DFT results

According to DFT-r2SCAN, ZnCd2MgSe4 (space group Amm2, No. 38) has a softest optical mode frequency at q = 0 (negative if unstable) of 36.93 cm⁻¹, a directionally averaged lattice thermal conductivity κL at 300 K of 6.206 W/m·K and a directionally averaged lattice thermal conductivity at 300 K without isotope scattering of 6.359 W/m·K.

According to DFT-r2SCAN, RuNiZn2 (space group P4/mmm) (on the lattice of FeNiZn2) has a softest optical mode frequency at q = 0 (negative if unstable) of 121.7 cm⁻¹.

At the DFT (LDA) level, PdRb2H6 (space group Fm-3m, No. 225) shows a softest optical mode frequency at q = 0 (negative if unstable) of 81.03 cm⁻¹, an average high-frequency dielectric constant of 3.013, a n∞ (orientational average) of 1.736 and a refractive index difference ne − no of 0.000.

According to DFT-r2SCAN, ZnCd4STe4 (space group R3m, No. 160) (-1.5% biaxial strain in (11-20), no Poisson relaxation) has a softest optical mode frequency at q = 0 (negative if unstable) of 20.48 cm⁻¹.

According to GFN1-xTB (tight binding), Co3NbSi4 (space group R3, No. 146) has a softest optical mode frequency at q = 0 (negative if unstable) of 89.05 cm⁻¹.

At the DFT-PBEsol level, Zn2Mg2S3Te (space group R3m, No. 160) (+1.5% biaxial strain in (0001), no Poisson relaxation) shows a softest optical mode frequency at q = 0 (negative if unstable) of 31.86 cm⁻¹.

At the DFT-HSE06 level, Heusler InPd2Gd (+2% biaxial strain parallel to (001)) shows a softest optical mode frequency at q = 0 (negative if unstable) of 55.00 cm⁻¹.

At the r²SCAN+D3(BJ) level, SnHfS3Se (space group Pm, No. 6) (lattice parameters set to TiSnS3Se values) shows a softest optical mode frequency at q = 0 (negative if unstable) of 48.90 cm⁻¹.

At the PBEsol+D3(BJ) level, C5N4 (space group R3c, No. 161) shows a softest optical mode frequency at q = 0 (negative if unstable) of 62.30 cm⁻¹.

According to MACE-MPA-0 (machine-learned potential), GaRhFeZr (space group F-43m, No. 216) (+0.75% biaxial strain parallel to (001)) has a softest optical mode frequency at q = 0 (negative if unstable) of 151.7 cm⁻¹.

According to SevenNet-l3i5 (machine-learned potential), hexagonal SnNi3 (+1.6% biaxial strain in (10-10), no Poisson relaxation) has a softest optical mode frequency at q = 0 (negative if unstable) of 81.13 cm⁻¹.

At the DFT-r2SCAN level, Ga6P3SbAs2 (space group Cm) shows a softest optical mode frequency at q = 0 (negative if unstable) of 52.97 cm⁻¹.

According to DFT-PBEsol, CrIr5 (space group Cmmm) (on the lattice of CrCu5) has a softest optical mode frequency at q = 0 (negative if unstable) of 154.8 cm⁻¹.

According to DFT-HSE06, In3Pd2 (space group P-3m1, No. 164) (-1.2% [0001] uniaxial strain) has a softest optical mode frequency at q = 0 (negative if unstable) of 87.94 cm⁻¹.

According to DFT-r2SCAN, GaMg3La4 (space group R-3m, No. 166) (+3% axial strain along [1-100] at fixed cross-section) has a softest optical mode frequency at q = 0 (negative if unstable) of 59.20 cm⁻¹.

At the DFT-r2SCAN level, BiSnAu (space group F-43m, No. 216) shows a softest optical mode frequency at q = 0 (negative if unstable) of 75.39 cm⁻¹.